At the r2SCAN with HSE06 band edges level, the point defect Ta_Na in natrotantite (Na2Ta4O11) (remark: further charges may be stable) shows a zero-phonon energy for hole capture at a centre of charge +3 of 4.01 eV.
At the r2SCAN+rVV10 level, CdAlAsSe [R3m] shows a 1D u_rms(Cd) at 0 K of 0.046 Å, a 1D u_rms(Al) at 0 K of 0.053 Å, a 1D u_rms(As) at 0 K of 0.042 Å and a 1D u_rms(Se) at 0 K of 0.044 Å.
At the r2SCAN+rVV10 level, La6Sn2ON [Fm-3m] shows a reflectance dip wavelength of 440 nm and a R at the reflectance dip of 40 %.
According to r2SCAN, monoclinic Ba5SiO4Br6 [C2/c] has an electronic band gap at the r2SCAN level without SOC of 5.18 eV.
According to r2SCAN+rVV10, orthorhombic KCu2TaSe4 [Ama2] has an EFG Vzz (K) of -0.58 ×10²¹ V/m², a ηQ(K) of 0.09, an abs(CQ) for K of 0.839 MHz, a maximum potassium nuclear quadrupole resonance (NQR) frequency of 0.420 MHz, an EFG Vzz (Ta) of -6.51 ×10²¹ V/m² and a ηQ(Ta) of 0.16.
According to r2SCAN+rVV10, tetragonal PmOI [P4/nmm] has a mean Bader charge on promethium atoms of 2.11 e, a mean Bader charge on oxygen atoms of -1.39 e and a mean Bader charge on iodine atoms of -0.72 e.
At the r2SCAN level, CsRbNpO4 [I4mm] shows an electron effective mass mn* (density of states) of 7.1 m₀, an electron effective density of states (Nc) at 300 K of 4.8e+20 cm⁻³, an energy offset of the next same-spin conduction band of 0.00 eV, a hole density-of-states effective mass of 41 m₀, an effective DOS Nv (T = 300 K) of 6.7e+21 cm⁻³ and a splitting between the top valence band and the next same-spin band of 0.35 eV.
According to r2SCAN, ErAlGeO5 [Pbam] has an E_form of -3.04 eV per atom.
At the HSE06 level, tetragonal PbTiO3 [P4mm] (+1.5% shear, axes [110] and [001]) shows a computed smallest valence-to-conduction band gap at the same k-point of 3.960 eV, an orientationally averaged effective hole mass (harmonic average) of 0.550 m₀, a strain energy of 0.418 meV atom⁻¹ and a σ_shear of 0.662 GPa.
At the G0W0@r2SCAN (with r2SCAN's spin-orbit coupling added) level, rhombohedral Sr3LaAsTe2Se [R3m] shows a computed Eg^dir (G0W0+SOC) of 2.48 eV and a computed ΔEg (direct minus fundamental, SOC-corrected G0W0) of 0.43 eV.
According to r2SCAN with HSE06's shift, amorphous Si51Y25Al24 oxynitride with 46% N (remark: a learned potential made the glass) has a computed E_Tauc of 4.79 eV and a n(633 nm) of 1.920.
At the HSE06 with spin–orbit coupling level, hexagonal CsMo3S3 [P63/m] shows a σ/τ (undoped, 300 K) of 64 ×10¹⁸ per Ω m s, a σ/τ (undoped, 600 K) of 76 ×10¹⁸ per Ω m s and a σ/τ (undoped, 900 K) of 79 ×10¹⁸ per Ω m s.